DFT results

At the r2SCAN level, GdIr2 (Fd-3m) shows an interband ε2 (3 eV) of 13 and an interband ε2 (5 eV) of 7.3.

According to Boltzmann equation in r2SCAN, KScVO4F (Pna21) (temperature: 300) has a mean width of the phonons, as a share of their frequency, at 300 K by the Boltzmann equation in r2SCAN of 4.40 % and a share of the lattice thermal conductivity that is tunnelling between modes at 300 K by the Boltzmann equation in r2SCAN of 61.61 %.

According to r2SCAN, B1 Ba3 O12 P3 (#73) has an elastic constant (C11) of 116 GPa, an elastic constant (C12) of 35.1 GPa, an elastic constant (C13) of 37.1 GPa, an elastic constant (C22) of 143 GPa, an elastic constant (C23) of 41.8 GPa and an elastic constant (C33) of 110 GPa.

According to r2SCAN, Ir5 Ru1 (#65) has a width of hyperbolic range of 0.00 eV and a mean interband ε2 from 800 to 2500 nm of 51.

According to r2SCAN, Al2 Ga1 V3 Zn6 (#12) ((001) in-plane biaxial strain of -2.25%) has a lowest optical phonon at the zone centre (negative if imaginary) of 124.9 cm⁻¹.

According to r2SCAN+U, K4 Mn1 Mo3 O12 (#2) has a largest spin moment within a sphere of 4.10 μB.

At the r2SCAN level, F1 Rb3 Te1 (#221) ((001) in-plane biaxial strain of +2%) shows a lowest optical phonon at the zone centre (negative if imaginary) of 44.69 cm⁻¹.

At the r2SCAN level, the 119Sn Mössbauer effect in B3 Sn1 Ta4 (#194) shows an isomer shift against CaSnO3 or SnO2 (Sn) of 1.84 mm/s, a quadrupole splitting (Sn) of 1.96 mm/s, a field gradient Vzz (Sn) of -23.6 ×10²¹ V/m² and a field gradient's asymmetry (Sn) of 0.00.